Computed values

AuAgSr2O4 [C2/m, #12] by TM => unit cell volume 249.1 Å³, number of atoms in the cell 16
lithium rubidium sulfate (RbLiSO4) [F-43m, #216] by GGA-PBEsol => unit-cell volume (28 atoms) 456.1 Å³
TaGaBa2O6 [R-3m, #166] by r²SCAN => unit cell volume (hexagonal axes) 793.8 Å³, number of atoms in the cell 60, volume per atom 13.23 Å³
ScNiAuIn [F-43m] by r²SCAN => unit-cell volume (16 atoms) 275.0 Å³
Mg3ZnS2Se2 [I4/mmm] by PET-OMAD-S (machine-learned potential) => unit cell volume (16 atoms) 294.6 Å³
Sn5C3Si2 [Cm, #8] by DFT-LDA => cell volume V (Z = 2) 381.7 Å³, volume per atom 19.09 Å³
D023 zirconium trialuminide [I4/mmm, #139] by GGA-PBEsol => unit-cell volume (16 atoms) 273.1 Å³
Al4In2N5P [P3m1, #156] by r²SCAN => cell volume V 161.6 Å³, number of formula units Z 1, volume per atom 13.47 Å³
2H-tantalum disulfide by PBE+D3(BJ) => volume of the unit cell 110.7 Å³, number of formula units Z 2
ZnIn2N [Cmcm, #63] by MACE-MPA-0 (machine-learned potential) => unit cell volume 281.3 Å³, number of atoms in the cell 16, volume per atom 17.58 Å³
Al2InBAs4 [P3m1, #156] by GGA-PBEsol => unit-cell volume 174.0 Å³, number of formula units Z 1
LiNa2AsO4 [P-6m2, #187] by GGA-PBE => unit cell volume 97.11 Å³, number of formula units Z 1
Ti2Cu3LiO6 [C2/m, #12] by r2SCAN+U => unit cell volume 267.4 Å³, number of formula units Z 2
Ga3AlSb3P [R3m, #160] by HSE => unit-cell volume (hexagonal axes) 639.4 Å³, number of formula units Z 3
Ni3PO7 [R3m, #160] by GGA-PBEsol (remark: not the ground state; doubtful) => unit cell volume (hexagonal axes, Z = 3) 345.0 Å³, volume per atom 10.45 Å³
CsCl-type GaRu by MACE-MPA-0 (a learned potential that was trained on PBE), at its own relaxed structure and not DFT's => unit cell volume (Z = 1) 28.04 Å³, volume per atom 14.02 Å³